rigid-ion Morse (force field) predicts that NiTiO3 (R-3) has a unit cell volume (hexagonal axes, 60 atoms) of 630.0 Å³.
DFT (r2SCAN) predicts that Ba3In2Bi2Sb2 (Cm) has a unit cell volume (Z = 2) of 686.8 Å³.
DFT (PBEsol) gives PtCo3Si4 (R3) a unit cell volume (hexagonal axes) of 274.4 Å³ and a number of atoms in the cell of 24.
DFT (r2SCAN) predicts that Sc8O2N (P-3m1) has a unit cell volume (Z = 1) of 210.2 Å³.